MgCdZn2Te4 (space group I-42m), carriers: electrons; full matrix elements in PBEsol, on HSE06's bands; μ$_{n}$ computed using full matrix elements 870 cm²/(V s)